According to r2SCAN+rVV10, monoclinic C2H8BiGeNS4 [P2_1, monoclinic] has a spontaneous polarization of 21.3 μC cm⁻², a barrier height for polarisation switching, upper bound of 4.6 meV atom⁻¹, an upper bound on the polar well depth of 4.6 meV atom⁻¹, an intrinsic coercive field E_c (upper bound) of 6.2 MV/cm and an energy difference ΔE (non-polar reference minus polar structure) of 4.6 meV atom⁻¹.
Experiment gives BiMnO3 (phase not stated) a spontaneous polarisation of 0.25 μC/cm² (ceramic, 220 K, bulk pellet, P-E hysteresis loop). According to r2SCAN+U, monoclinic BiMnO3 [C2/c, monoclinic] has a spontaneous polarization of 0.0 μC cm⁻².
According to r2SCAN, trigonal ordered Mg0.5Zn0.5O [P3m1, trigonal] has a spontaneous polarization of 56.3 μC cm⁻², a barrier height for polarisation switching, upper bound of 84.3 meV atom⁻¹, an upper bound on the polar well depth of -38.7 meV atom⁻¹, an intrinsic coercive field E_c (upper bound) of 62.7 MV/cm and an energy difference ΔE (non-polar reference minus polar structure) of -38.7 meV atom⁻¹.
According to r2SCAN, monoclinic Bi8Ti4O21 [C2, monoclinic] has a spontaneous polarization of 56.7 μC cm⁻², a barrier height for polarisation switching, upper bound of 30.4 meV atom⁻¹, an upper bound on the polar well depth of 30.4 meV atom⁻¹, an intrinsic coercive field E_c (upper bound) of 9.9 MV/cm and an energy difference ΔE (non-polar reference minus polar structure) of 30.4 meV atom⁻¹.